HgO2 (space group Pa-3) by MACE-MPA-0 (machine-learned potential) -> lowest zone-centre optic mode frequency (negative when imaginary) 38.01 cm-1
aluminum telluride AlTe (space group #42) by r2SCAN+rVV10 -> valence-band density-of-states effective mass 0.97 m_e, hole effective density of states (Nv) at room temperature 2.4e+19 cm⁻³, VB1–VB2 splitting 1.00 eV